Computed values

With HSE06+D3, we obtain for a sheet of HfS2Br2 (C2/m) (1 layer) a theoretical energy band gap of 2.76 eV.